Task: estimate the r2SCAN+U result for KPuVBr6 (P-31c).
Answer: formation energy relative to the convex hull 26 meV per atom and density 4.24 g/cm³